Calculated properties

compound	space group	theory	result
PtAu₂	P3̄m1	EAM (force field)	unit-cell volume (Z = 1) 52.90 Å³
Ta₂CrGe₃C₆	P3m1	DFT (PBEsol)	cell volume V (Z = 1) 148.6 Å³
MgZnCd₂Te₄	Cm	hybrid DFT (HSE06)	conventional cell volume 532.3 Å³; number of formula units Z 2; volume per atom 33.27 Å³
TiTa₅Al₂	P4̄m2	SevenNet-l3i5 (machine-learned potential)	unit cell volume (8 atoms) 139.2 Å³; volume per atom 17.40 Å³
CeRuSi	P4/nmm	DFT (r2SCAN)	unit cell volume 122.4 Å³; number of atoms in the cell 6
La₆CoGa₃	P2₁/c	DFT (r2SCAN)	cell volume (Z = 2) 558.8 Å³
NaIn3As2S2	P-4m2	DFT (PBEsol)	conventional cell volume 219.6 Å³; number of atoms in the cell 8
Y₂CuSn	P4/mmm	PET-OMAD-S (machine-learned potential)	volume of the conventional unit cell (4 atoms) 92.39 Å³